## Al$_{2}$Si$_{2}$O$_{7}$ (P2$_{1}$/c, #14)
r²SCAN results
unit-cell volume (44 atoms): 412.7 Å³
volume per atom: 9.380 Å³

## InGa2Sb3N6 (Amm2)
PBEsol results
unit-cell volume (Z = 2): 361.8 Å³